Within PET-OMat-S (machine-learned potential), IrPTe (P213) is found to have a formation energy of -0.52 eV/atom.